Computed values

Task: estimate the r²SCAN with HSE06 band edges result for Pt$_3$Si deposited on Ge (001).
Answer: n-type barrier height 0.623 eV and p-type barrier height 0.0301 eV

Task: estimate the r²SCAN+rVV10 result for NpSb$_2$Se$_6$Tl$_3$ in C2/m, No. 12.
Answer: electron occupation of the 5s subshell per antimony atom 1.9, occupied Sb 5s band centre relative to the VBM -8.57 eV, electron occupation of the 5p subshell per antimony atom 2.4, electron occupation of the 4p subshell per selenium atom 4.5 and occupied Se 4p band centre relative to the VBM -2.88 eV